First-principles data

- tetragonal Cu<sub>2</sub>AlBS<sub>4</sub> (I-4): r²SCAN Miller ratio 0.029 pm/V